Calculated properties

At the HSE06+BSE level, LiTlTiF6 [P312] shows a binding energy of the lowest zero-momentum exciton of 1.944 eV, a lowest optically allowed excitonic transition energy of 3.234 eV and a refractive index at λ = 589 nm from the Bethe–Salpeter equation of 1.811.

According to HSE06+BSE, P2O3 [Fdd2] has a binding energy of the lowest zero-momentum exciton of 1.363 eV, a lowest optically allowed excitonic transition energy of 4.053 eV and a refractive index at λ = 589 nm from the Bethe–Salpeter equation of 1.886.

According to HSE06+BSE, rhombohedral O12 W1 Y6 [No. 148] (-1.2% uniaxial deformation along [0001]) has a binding energy of the lowest zero-momentum exciton of 1.112 eV, a lowest optically allowed excitonic transition energy of 4.058 eV and a refractive index at λ = 589 nm from the Bethe–Salpeter equation of 2.160.

At the HSE06+BSE level, monoclinic C2H6Zn [No. 14] shows a binding energy of the lowest zero-momentum exciton of 1.387 eV, a lowest optically allowed excitonic transition energy of 4.619 eV and a refractive index at λ = 589 nm from the Bethe–Salpeter equation of 1.850.